Computed values

* TaVRu (I4mm, #107): DFT (r2SCAN) elastic constant (C11) 388 GPa, elastic constant (C12) 188 GPa, elastic constant (C13) 155 GPa, elastic constant (C33) 399 GPa, elastic constant (C44) 105 GPa, elastic constant (C66) 89.8 GPa